ordered In0.75Ga0.25As(11-20) slab (#156), 8.4 Å thick film by DFT-PBEsol => E_vac − E_CBM 4.0 eV
LuNiGe3 (#65) by DFT-r2SCAN => imaginary part of the dielectric constant due to interband transitions at 0.5 eV 32, imaginary part of the dielectric constant due to interband transitions at 0.75 eV 28, imaginary part of the dielectric constant due to interband transitions at 1 eV 22, imaginary part of the dielectric constant due to interband transitions at 1.25 eV 26, imaginary part of the dielectric constant due to interband transitions at 1.5 eV 26, imaginary part of the dielectric constant due to interband transitions at 2 eV 22
C15H17N3O (#2) by r²SCAN+rVV10 => hole effective mass mh* at 21° from the b* axis 5.1 m_0, hole mass along an axis tilted 16° from [11−1] 6.9 m_0, hole mass along an axis tilted 20° from [101] 9.6 m_0
LaIn3Bi2 (C2/c) by r²SCAN+rVV10 => computed band gap 0.0 eV